Calculated properties

* CdIn3GeN5 [C2221], carriers: electrons: HSE06 hybrid DFT HSE06 electron effective mass along the lightest direction 0.10 m_0, HSE06 electron effective mass along the heaviest direction 0.11 m_0, assured conduction-band density of states effective mass at the HSE06 level 0.10 m_0, HSE06 conduction-band complexity factor 0.9, assured electron complexity factor (HSE06) 0.9, HSE06 minimum direct CB1–CB2 splitting near the CBM 2.49 eV